First-principles data

Calculations on Sr4YZn5 [P4/mmm] with DFT-r2SCAN yield a minimum Zn–Zn interatomic distance of 3.02 Å, a dNN(Y–Zn) of 3.08 Å and a dNN(Sr–Zn) of 3.32 Å.